ScCrO$_3$ (R3c, No. 161) by DFT (PBE) => cell volume V (hexagonal axes, Z = 6) 322.6 Å³
La$_2$Ni$_5$Cu$_{12}$ (R$\bar{3}$m, No. 166) by DFT (r2SCAN) => volume of the conventional unit cell (hexagonal axes) 773.5 Å³, number of formula units Z 3
Pt$_4$In$_3$Ge (I4/mmm, No. 139) by hybrid DFT (HSE06) => conventional cell volume (Z = 2) 275.9 Å³
LiNiCuGe (F$\bar{4}$3m, No. 216) by DFT (r2SCAN) => unit-cell volume (16 atoms) 186.9 Å³
Ta2PdS6 (C2/m) by r2SCAN+D3(BJ) => volume of the conventional unit cell 348.7 Å³, number of atoms in the cell 18, volume per atom 19.37 Å³
LaH (P63/mmc) by DFT (PBEsol) => unit cell volume (4 atoms) 68.86 Å³
In$_2$GaAlN$_4$ (Cm, No. 8) by PET-OMAD-S (machine-learned potential) => conventional cell volume 210.8 Å³, number of formula units Z 2, volume per atom 13.17 Å³
Mg$_3$SnS$_4$ (P4/mmm, No. 123) by PET-OMat-S (machine-learned potential) => unit cell volume 160.0 Å³, number of atoms in the cell 8
La3ZnSi (P-1) by DFT (r2SCAN) => cell volume 294.3 Å³, number of atoms in the cell 10
Mn$_2$AlSi$_2$ (P$\bar{3}$m1, No. 164) by DFT (r2SCAN) (remark: not the ground state) => volume of the conventional unit cell 68.78 Å³, number of formula units Z 1
Ag$_5$Zn (Pmmm, No. 47) by DFT (r2SCAN) => unit cell volume 100.6 Å³, number of formula units Z 1
SrGe$_3$Te$_4$ (Pm, No. 6) by rVV10 => cell volume (8 atoms) 252.0 Å³
B2 TmAu by DFT (r2SCAN) => conventional cell volume (Z = 1) 43.70 Å³
Sc$_2$ZnIn (Fm$\bar{3}$m, No. 225) by HISS => unit cell volume (16 atoms) 328.9 Å³, volume per atom 20.56 Å³
ZrAuAl (P6$_3$mc, No. 186) by DFT (LDA) => volume of the unit cell (6 atoms) 107.9 Å³
Co$_2$Sn$_3$Pb (Pn$\bar{3}$m, No. 224) by PET-OMat-S (machine-learned potential) => cell volume V 247.2 Å³, number of atoms in the cell 12, volume per atom 20.60 Å³